DFT results

## Sc6Ni5Al in Cmmm
r2SCAN results
interband part of Im ε(ω) at a photon energy of 0.5 eV: 53
interband part of Im ε(ω) at a photon energy of 0.75 eV: 32
interband part of Im ε(ω) at a photon energy of 1 eV: 16
interband part of Im ε(ω) at a photon energy of 1.25 eV: 11
interband part of Im ε(ω) at a photon energy of 1.5 eV: 7.4
interband part of Im ε(ω) at a photon energy of 2 eV: 8.6

## ScZn4Ga in P6/mmm
r2SCAN results
interband part of Im ε(ω) at a photon energy of 3 eV: 15
interband part of Im ε(ω) at a photon energy of 5 eV: 7.7

## Ni2PtZn4 in I4/mmm
r2SCAN results
interband part of Im ε(ω) at a photon energy of 0.5 eV: 51
interband part of Im ε(ω) at a photon energy of 0.75 eV: 32
interband part of Im ε(ω) at a photon energy of 1 eV: 38
interband part of Im ε(ω) at a photon energy of 1.25 eV: 31
interband part of Im ε(ω) at a photon energy of 1.5 eV: 30
interband part of Im ε(ω) at a photon energy of 2 eV: 13

## NiRu2Al3 in Cmmm
r2SCAN results
interband part of Im ε(ω) at a photon energy of 3 eV: 11
interband part of Im ε(ω) at a photon energy of 5 eV: 5.2